Task: estimate the r²SCAN result for TaRuRhPt [Pmmm].
Answer: DOS at the Fermi level 0.44 per eV per atom

Task: estimate the r2SCAN+U+rVV10 result for NiPd2I6 [C2/m].
Answer: DOS at the Fermi level 0.082 per eV per atom

Q: What does r2SCAN+rVV10 give for Y6As2PTe3 [C2/m]?
A: The DOS at the Fermi level is 0.35 per eV per atom.

Q: What does r²SCAN give for Sc6MnSb2 [P-62m]?
A: The DOS at the Fermi level is 0.47 per eV per atom.